Simulation summary

Compound & Space group & Theory & Result \\
\hline
B2AsSb & R3m, No. 160 & TM & unit cell volume (hexagonal axes) 187.4 Å³; number of formula units Z 3 \\
ZrHfMo & P3m1 & PBEsol & unit cell volume 57.06 Å³; number of formula units Z 1; volume per atom 19.02 Å³ \\
CsRbAgBi & P21/m, No. 11 & PET-MAD-S 1.6 (machine-learned potential) & unit cell volume 334.0 Å³; number of atoms in the cell 8 \\
Nb2Ru & P-3m1 & PET-OMat-S (machine-learned potential) & unit cell volume 100.2 Å³; number of atoms in the cell 6 \\